Simulation summary

DFT-HSE06 run on Li5AmO5 [C2/m] finished: calculated E_gap = 3.13 eV